Computed values

## Ga2Al5 intermetallic (space group R-3m)
DFT-r2SCAN results
mean Bader atomic volume of gallium: 18.7 Å^3
mean Bader atomic volume of aluminum: 15.9 Å^3

## NbVMo14 intermetallic (space group Cmmm)
DFT-r2SCAN results
mean Bader atomic volume of niobium: 14.1 Å^3
mean Bader atomic volume of vanadium: 11.1 Å^3
mean Bader atomic volume of molybdenum: 16.0 Å^3

## Sc2Mg2Cu2AuZn (space group P-4m2)
DFT-r2SCAN results
mean Bader atomic volume of scandium: 11.4 Å^3
mean Bader atomic volume of magnesium: 6.0 Å^3
mean Bader atomic volume of copper: 22.7 Å^3
mean Bader atomic volume of gold: 30.4 Å^3
mean Bader atomic volume of zinc: 25.2 Å^3

## Pt2B (space group Fm-3m)
DFT-r2SCAN results
mean Bader atomic volume of platinum: 16.3 Å^3
mean Bader atomic volume of boron: 6.2 Å^3

## Ba4U3S10 (space group I4/mmm)
r2SCAN+rVV10 results
mean Bader atomic volume of barium: 30.1 Å^3
mean Bader atomic volume of uranium: 18.5 Å^3
mean Bader atomic volume of sulfur: 32.8 Å^3

## Sc3PtGa2AlGe2 (space group Amm2)
DFT-r2SCAN results
mean Bader atomic volume of scandium: 11.6 Å^3
mean Bader atomic volume of platinum: 28.0 Å^3
mean Bader atomic volume of gallium: 16.6 Å^3
mean Bader atomic volume of aluminum: 8.0 Å^3
mean Bader atomic volume of germanium: 26.4 Å^3

## rubidium cerium titanium selenide (RbCeTiSe4) (space group P21/m)
r2SCAN+rVV10 results
mean Bader atomic volume of rubidium: 29.0 Å^3
mean Bader atomic volume of cerium: 21.6 Å^3
mean Bader atomic volume of titanium: 10.7 Å^3
mean Bader atomic volume of selenium: 38.1 Å^3

## Zr8Pd3Zn intermetallic (space group P4/mmm)
DFT-r2SCAN results
mean Bader atomic volume of zirconium: 18.0 Å^3
mean Bader atomic volume of palladium: 23.5 Å^3
mean Bader atomic volume of zinc: 21.0 Å^3